DFT results

With DFT-r2SCAN, we obtain for Ti3TaGe2C2 (space group P3m1) an absorption of a small sphere in water (400 to 700 nm) of 13 μm²/μm³ and an absorption of a small sphere in water (700 to 1350 nm) of 6.1 μm²/μm³.
With DFT-r2SCAN, we obtain for silver pyrosilicate (space group C2/m) (remark: elastically unstable) a density of 6.35 g/cm³. Experimentally, Ag6Si2O7 (monoclinic, P2/c) has a density of 6.58 g/cm³ (single crystal).
Calculations on argutite (germania) with DFT-r2SCAN yield a lattice constant a of 4.411 Å, a lattice constant c of 2.870 Å, a density of 6.223 g/cm³, a mean distance to the nearest neighbour of 1.877 Å, a shortest distance from O to its first shell of neighbours of 1.877 Å and a longest distance from O to its first shell of neighbours of 1.909 Å. Measurements on it find a = 4.4, c = 2.87 Å (C4 (rutile) type) and a density of 6.279 g/cm³ (rutile structure, 298 K).
With r2SCAN+rVV10 with HSE06 band edges, we obtain for the interface between Ni(111) and Li3PO4(110) (lithiophosphate structure) an electron barrier of 4.94 eV.
With DFT-r2SCAN, we obtain for scheelite-type potassium perrhenate an electron mass (in the ab plane) of 2.8 m_e and an electron mass (along c) of 6.0 m_e.
With r2SCAN+rVV10, we obtain for Ag2BaSnS4(001) grown on Ca2Sn(100) a work of separation of 1.16 J/m², a shortest distance across of 2.60 Å and an interface dipole of 2.44 eV.
With DFT-r2SCAN, we obtain for MnFe15 (space group Pm-3m) (remark: without LO-TO splitting) a highest zone-center phonon of 307 cm⁻¹.
Calculations on a sheet of UNI (space group P4/nmm) (1 layer) with rVV10 yield a cleavage energy of 0.37 J/m².
With DFT-r2SCAN, we obtain for the hafnium disilicide(311) surface (space group Fddd) a surface energy of 1.79 J/m².
With r2SCAN+rVV10, we obtain for BaSnI4 (space group C2/m) a nearest neighbours (Sn–I) of 3.17 Å and a nearest neighbours (Ba–I) of 3.40 Å.
With DFT-r2SCAN, we obtain for Mg3ZnO4 (space group Pm-3m) a mean phonon frequency (Mg) of 341 cm-1, a mean phonon frequency (Zn) of 189 cm-1 and a mean phonon frequency (O) of 429 cm-1.
Calculations on MgB2S4O16 (space group C2/c) with DFT-HSE06 yield a computed least direct gap of 8.51 eV and a computed band gap with spin-orbit coupling of 8.51 eV.
With DFT-r2SCAN, we obtain for CaIr2ZnSi (space group P4/nmm) an electrons per atom (filled shells, Ir 5d) of 8.4, a band centre from the Fermi level (filled shells, Ir 5d) of -2.79 eV, an electrons per atom (filled shells, Zn 3d) of 10, a band centre from the Fermi level (filled shells, Zn 3d) of -7.14 eV, an electrons per atom (filled shells, Si 3p) of 2.9 and a band centre from the Fermi level (filled shells, Si 3p) of -4.30 eV.
With r2SCAN+SOC, we obtain for the Nb3W2Mo2(10-11) surface (space group R-3m) (3.8 Å slab) a work function of 4.07 eV.
Calculations on zinc metastannate (space group R32) with SevenNet-l3i5 (machine-learned potential) yield an elastic constant C44 of 45.11 GPa, a Poisson's ratio (Hill average) of 0.355, a longitudinal speed of sound in a polycrystal of 5.778 km/s, a transverse speed of sound in a polycrystal of 2.743 km/s and an elastic Debye temperature of 402.2 K.
Calculations on Sr4Bi2O (space group I4mm) with DFT-HSE06 yield a computed band gap of 1.43 eV.
Calculations on rock-salt hafnium carbide (uniaxially strained by +0.5% along [110]) with DFT-PBEsol (remark: without LO-TO splitting) yield a highest zone-center phonon of 456 cm⁻¹.
Calculations on zirconium disulfide (space group R-3m) (calculated at 300 K) with r2SCAN+rVV10 yield a median speed (heat carriers along the worst direction) of 2.0 km/s and a median lifetime (heat carriers along the worst direction) of 33 ps.
Calculations on Mg3Te2Se (space group Cc) with DFT-r2SCAN (remark: signs depend on the cell's orientation) yield a second-harmonic coefficient (d33) of -8.80 pm/V, a second-harmonic coefficient (d12) of -6.05 pm/V, a second-harmonic coefficient (d11) of 6.05 pm/V, a second-harmonic coefficient (d32) of 4.32 pm/V, a second-harmonic coefficient (d31) of 4.25 pm/V and a second-harmonic coefficient (d13) of -0.04 pm/V.
With DFT-r2SCAN, we obtain for SrCa5Pd6 (space group Immm) a unscreened plasma energy of free electrons of 4.25 eV, a least unscreened plasma energy over polarisations of 4.20 eV, a lowest plasmon of 9.69 eV, a plasmonic quality −ε1/ε2 at 633 nm of 1.3, a sunlight absorbed by an opaque piece of 33 % and a daylight through a 10 nm film of 47 %.
Calculations on Pb2V2O5(SeO3)2 (space group P-1) with DFT-r2SCAN yield an energy above hull of 0.0 meV/atom, a cohesive energy of 4.71 eV/atom, a density of 5.88 g/cm³ and a formation energy with spin-orbit coupling of -1.654 eV/atom. As measured, Pb2V2O5(SeO3)2 (P-1) has a density of 5.914 g/cm³ (triclinic, from X-ray cell).
Calculations on As on Sn's site in half-Heusler HfNiSn (space group F-43m) with r2SCAN with HSE06 band edges (remark: further charges may be stable) yield a transition level above valence band (+1/0) of 0.45 eV and a transition level below conduction band (+1/0) of 0.01 eV.
With DFT-r2SCAN, we obtain for phosphorus oxynitride (space group Cc) an electron mass (at 15° from a) of 0.66 m_e, an electron mass (along b) of 0.77 m_e and an electron mass (at 15° from the normal to the ab plane) of 1.5 m_e.
Calculations on amorphous Hf0.6Si0.4O0.8N0.8 with r2SCAN+rVV10 (remark: a learned potential made the glass; this method failed its lab check; its conductivities tend to be low) yield a Allen-Feldman thermal conductivity at 300 K of 0.661 W/(m K) and a thermal diffusivity at 300 K of 0.294 mm²/s.